Q: What does r²SCAN give for the (210) surface of Sc5Ir4Si10 (space group P4/mbm) (ending in Si over half a plane of Si, Si (out of ScSi), Ir (out of ScIr2), Si, Sc (out of ScSi), ScSi, half a plane of Si and Ir2Si)?
A: The work function is 4.59 eV.

Task: estimate the r²SCAN result for the (120) surface of Zr3P (space group P42/n).
Answer: work function 3.50 eV

Q: What does r²SCAN give for the (111) surface of BaSr2Ca (space group Fm-3m) (ending in Ba over Sr)?
A: The work function is 2.26 eV.

Q: What does TM give for the (10-11) face of In3Se2 (space group R-3m, #166) (3.5 Å thick) (remark: doubtful)?
A: The work function is 4.09 eV.

Q: What does r²SCAN give for the (10-11) face of Sn2Rh3Ba (space group P6/mmm, #191)?
A: The work function is 3.96 eV.

Q: What does r²SCAN give for the (113) face of Co2Fe8Si (space group C2/m, #12)?
A: The work function is 4.85 eV.

Task: estimate the optPBE-vdW result for Te substituting for Br in a sheet of LuOBr (25% Te) (remark: doubtful).
Answer: work function 5.91 eV

Task: estimate the r²SCAN result for the (110) face of AgCu4U (space group F-43m, #216) (a half-occupied layer of Cu termination above UCu2Ag).
Answer: work function 4.05 eV

Task: estimate the r²SCAN result for the (101) face of Pd2PuSi2 (space group I4/mmm, #139).
Answer: work function 2.82 eV

Q: What does r²SCAN give for the (010) face of Pd4La3Si4 (space group Immm, #71) (Pd4La3Si4 termination above Pd4La3Si4)?
A: The work function is 3.61 eV.

Task: estimate the r²SCAN result for the (010) face of Pd4MnH (space group Cmmm, #65).
Answer: work function 4.93 eV

Q: What does r²SCAN give for the (10-11) face of NbTiC2 (space group R-3m, #166) (C termination above Nb)?
A: The work function is 5.23 eV.

Q: What does r²SCAN give for the (110) face of Th3Pr (space group Pm-3m, #221)?
A: The work function is 3.05 eV.

Task: estimate the r²SCAN result for the (101) face of ordered Hf0.5Ti0.5PdCuIn (space group P-4m2, #115) (a half-occupied layer of Cu termination above 2 In).
Answer: work function 3.96 eV

Task: estimate the MS0 result for the (010) face of PdMgF4 (space group Cmmm, #65) (13.3 Å thick).
Answer: work function 5.98 eV

Task: estimate the r²SCAN result for the (101) surface of TbMgSn (space group I4/mmm) (ending in Mg over Tb).
Answer: work function 3.59 eV

Task: estimate the EV93 result for the (100) face of SnNb5 (space group Cmmm, #65) (6.9 Å thick).
Answer: work function 4.09 eV

Task: estimate the r²SCAN+rVV10 result for the (001) surface of CaSb2 (space group P21/m) (ending in Sb over Sb).
Answer: work function 4.99 eV

Q: What does r²SCAN give for the (10-10) face of Al3PdCa2 (space group P63/mmc, #194) (Ca2Al termination above 2 Al)?
A: The work function is 2.95 eV.

Task: estimate the r²SCAN result for the (112) face of Mo4Nb3Ti2 (space group I4/mmm, #139).
Answer: work function 4.34 eV

Q: What does r²SCAN give for the (101) surface of Mn7Pd9 (space group I4/mmm) (ending in Mn2Pd2 over 2 Pd)?
A: The work function is 4.08 eV.

Q: What does r²SCAN give for the (111) face of Zn5Hf3 (space group Cmcm, #63)?
A: The work function is 4.26 eV.

Q: What does r²SCAN give for the (001) face of Y4GaCBi (space group Cmcm, #63) (2 Y termination above Y2GaCBi)?
A: The work function is 3.04 eV.

Q: What does r²SCAN give for the (11-20) surface of Nb8InSb (space group R-3m)?
A: The work function is 4.11 eV.